DFT results

| Crystal | Space group | Case | Method | Remark | Result |
|---|---|---|---|---|---|
| rhombohedral LuNaS<sub>2</sub> | #166 | hole carriers | r2SCAN + spin-orbit coupling | - | Seebeck coefficient α for a doping density of 1e+18/cm³ at 900 K 728 μV K⁻¹; Seebeck coefficient α for a doping density of 1e+19/cm³ at 900 K 530 μV K⁻¹; Seebeck coefficient α for a doping density of 1e+20/cm³ at 900 K 336 μV K⁻¹; Seebeck coefficient α for a doping density of 1e+21/cm³ at 900 K 164 μV K⁻¹ |
| cubic ZrSr<sub>2</sub>GeO<sub>6</sub> | #225 | conduction electrons | HSE06 + spin-orbit coupling | - | Seebeck coefficient α for a doping density of 1e+18/cm³ at 900 K -749 μV K⁻¹; Seebeck coefficient α for a doping density of 1e+19/cm³ at 900 K -551 μV K⁻¹; Seebeck coefficient α for a doping density of 1e+20/cm³ at 900 K -355 μV K⁻¹; Seebeck coefficient α for a doping density of 1e+21/cm³ at 900 K -176 μV K⁻¹ |
| monoclinic NbO<sub>2</sub> | #12 | conduction electrons | r2SCAN + spin-orbit coupling | The undoped crystal's own electrons and holes change the coefficient by 10 μV/K or more up to 10²⁰ per cm³ at 300 K, up to 10²¹ at 600 K and up to 10²¹ at 900 K, and the second set's often at heavier doping and lower temperature too. Those values hang on the overlap, and on giving electrons and holes the same relaxation time. r2SCAN can close a real gap. HSE06 gives these bands a gap of 0.33 eV | Seebeck coefficient α for a doping density of 1e+18/cm³ at 900 K -45 μV K⁻¹; Seebeck coefficient α for a doping density of 1e+19/cm³ at 900 K -46 μV K⁻¹; Seebeck coefficient α for a doping density of 1e+20/cm³ at 900 K -49 μV K⁻¹; Seebeck coefficient α for a doping density of 1e+21/cm³ at 900 K -71 μV K⁻¹ |
| orthorhombic SnO | #31 | conduction electrons | r2SCAN + spin-orbit coupling | - | Seebeck coefficient α for a doping density of 1e+18/cm³ at 900 K -586 μV K⁻¹; Seebeck coefficient α for a doping density of 1e+19/cm³ at 900 K -391 μV K⁻¹; Seebeck coefficient α for a doping density of 1e+20/cm³ at 900 K -219 μV K⁻¹; Seebeck coefficient α for a doping density of 1e+21/cm³ at 900 K -108 μV K⁻¹ |
| rhombohedral TiIn<sub>3</sub>Y<sub>3</sub>S<sub>8</sub> | #166 | hole carriers | r2SCAN + spin-orbit coupling | The undoped crystal's own electrons and holes change the coefficient by 10 μV/K or more up to 10¹⁹ per cm³ at 300 K, up to 10¹⁹ at 600 K and up to 10²⁰ at 900 K, and the second set's often at heavier doping and lower temperature too. Those values hang on the gap, and on giving electrons and holes the same relaxation time. r2SCAN usually makes a gap too narrow. HSE06 gives these bands a gap of 0.30 eV | Seebeck coefficient α for a doping density of 1e+18/cm³ at 900 K 72 μV K⁻¹; Seebeck coefficient α for a doping density of 1e+19/cm³ at 900 K 78 μV K⁻¹; Seebeck coefficient α for a doping density of 1e+20/cm³ at 900 K 102 μV K⁻¹ |
| hexagonal MgK<sub>6</sub>O<sub>4</sub> | #186 | conduction electrons | HSE06 + spin-orbit coupling | - | Seebeck coefficient α for a doping density of 1e+18/cm³ at 900 K -563 μV K⁻¹; Seebeck coefficient α for a doping density of 1e+19/cm³ at 900 K -366 μV K⁻¹; Seebeck coefficient α for a doping density of 1e+20/cm³ at 900 K -180 μV K⁻¹; Seebeck coefficient α for a doping density of 1e+21/cm³ at 900 K -46 μV K⁻¹ |
| tetragonal ZnCdSe<sub>2</sub> | #115 | conduction electrons | r2SCAN + spin-orbit coupling | - | Seebeck coefficient α for a doping density of 1e+18/cm³ at 900 K -366 μV K⁻¹; Seebeck coefficient α for a doping density of 1e+19/cm³ at 900 K -182 μV K⁻¹; Seebeck coefficient α for a doping density of 1e+20/cm³ at 900 K -63 μV K⁻¹ |
| HgP2 | R3m | electrons | HSE06 + spin-orbit coupling | - | Seebeck coefficient α for a doping density of 1e+18/cm³ at 900 K -258 μV K⁻¹; Seebeck coefficient α for a doping density of 1e+19/cm³ at 900 K -374 μV K⁻¹; Seebeck coefficient α for a doping density of 1e+21/cm³ at 900 K -91 μV K⁻¹ |
| rhombohedral SnCa<sub>3</sub>Sr<sub>3</sub>S<sub>8</sub> | #166 | conduction electrons | r2SCAN + spin-orbit coupling | - | Seebeck coefficient α for a doping density of 1e+18/cm³ at 900 K -519 μV K⁻¹; Seebeck coefficient α for a doping density of 1e+19/cm³ at 900 K -323 μV K⁻¹; Seebeck coefficient α for a doping density of 1e+20/cm³ at 900 K -146 μV K⁻¹ |
| monoclinic MoLiRbO<sub>4</sub> | #9 | conduction electrons | r2SCAN + spin-orbit coupling | The electrons are so heavy that they may hop rather than move in bands, which the calculation assumes | Seebeck coefficient α for a doping density of 1e+18/cm³ at 900 K -842 μV K⁻¹; Seebeck coefficient α for a doping density of 1e+19/cm³ at 900 K -644 μV K⁻¹; Seebeck coefficient α for a doping density of 1e+20/cm³ at 900 K -445 μV K⁻¹; Seebeck coefficient α for a doping density of 1e+21/cm³ at 900 K -246 μV K⁻¹ |
| triclinic KH<sub>2</sub>PO<sub>4</sub> | #2 | conduction electrons | r2SCAN + spin-orbit coupling | - | Seebeck coefficient α for a doping density of 1e+18/cm³ at 900 K -553 μV K⁻¹; Seebeck coefficient α for a doping density of 1e+19/cm³ at 900 K -356 μV K⁻¹; Seebeck coefficient α for a doping density of 1e+20/cm³ at 900 K -171 μV K⁻¹ |
| In<sub>2</sub>Te<sub>5</sub>(I) | #9 | conduction electrons | r2SCAN + spin-orbit coupling | The undoped crystal's own electrons and holes change the coefficient by 10 μV/K or more up to 10¹⁸ per cm³ at 900 K, and the second set's often at heavier doping and lower temperature too. Those values hang on the gap, and on giving electrons and holes the same relaxation time. r2SCAN usually makes a gap too narrow. HSE06 gives these bands a gap of 1.22 eV | Seebeck coefficient α for a doping density of 1e+18/cm³ at 900 K -496 μV K⁻¹; Seebeck coefficient α for a doping density of 1e+19/cm³ at 900 K -394 μV K⁻¹; Seebeck coefficient α for a doping density of 1e+20/cm³ at 900 K -209 μV K⁻¹; Seebeck coefficient α for a doping density of 1e+21/cm³ at 900 K -80 μV K⁻¹ |
| monoclinic Ba<sub>2</sub>SiP<sub>2</sub> | #14 | conduction electrons | r2SCAN + spin-orbit coupling | The undoped crystal's own electrons and holes change the coefficient by 10 μV/K or more up to 10¹⁸ per cm³ at 600 K and up to 10¹⁹ at 900 K, and the second set's often at heavier doping and lower temperature too. Those values hang on the gap, and on giving electrons and holes the same relaxation time. r2SCAN usually makes a gap too narrow. HSE06 gives these bands a gap of 0.80 eV | Seebeck coefficient α for a doping density of 1e+18/cm³ at 900 K -231 μV K⁻¹; Seebeck coefficient α for a doping density of 1e+19/cm³ at 900 K -364 μV K⁻¹; Seebeck coefficient α for a doping density of 1e+20/cm³ at 900 K -231 μV K⁻¹; Seebeck coefficient α for a doping density of 1e+21/cm³ at 900 K -81 μV K⁻¹ |
| orthorhombic ZrP<sub>2</sub>O<sub>7</sub> | #58 | hole carriers | r2SCAN + spin-orbit coupling | - | Seebeck coefficient α for a doping density of 1e+18/cm³ at 900 K 794 μV K⁻¹; Seebeck coefficient α for a doping density of 1e+19/cm³ at 900 K 596 μV K⁻¹; Seebeck coefficient α for a doping density of 1e+20/cm³ at 900 K 398 μV K⁻¹; Seebeck coefficient α for a doping density of 1e+21/cm³ at 900 K 204 μV K⁻¹ |
| triclinic Sn<sub>2</sub>Hg<sub>3</sub>Ag<sub>4</sub>Se<sub>9</sub> | #1 | hole carriers | HSE06 + spin-orbit coupling | - | Seebeck coefficient α for a doping density of 1e+18/cm³ at 900 K 547 μV K⁻¹; Seebeck coefficient α for a doping density of 1e+19/cm³ at 900 K 502 μV K⁻¹; Seebeck coefficient α for a doping density of 1e+20/cm³ at 900 K 311 μV K⁻¹; Seebeck coefficient α for a doping density of 1e+21/cm³ at 900 K 142 μV K⁻¹ |
| monoclinic TiSr<sub>2</sub>O<sub>4</sub> | #14 | conduction electrons | r2SCAN + spin-orbit coupling | - | Seebeck coefficient α for a doping density of 1e+18/cm³ at 900 K -787 μV K⁻¹; Seebeck coefficient α for a doping density of 1e+19/cm³ at 900 K -589 μV K⁻¹; Seebeck coefficient α for a doping density of 1e+20/cm³ at 900 K -392 μV K⁻¹; Seebeck coefficient α for a doping density of 1e+21/cm³ at 900 K -203 μV K⁻¹ |